First-principles data

cubic RhPt [Pm-3m] / DFT-LDA / cell volume V 28.64 Å³ / number of atoms in the cell 2
hexagonal TiNiIn [P63/mmc] / r2SCAN+rVV10 / cell volume V (Z = 2) 92.68 Å³